Q: What does DFT-PBEsol give for NaLaZr2O6 (sodium lanthanum zirconium oxide) (space group Fm-3m)?
A: The cell volume V is 552.7 Å³ and the number of atoms in the cell is 40.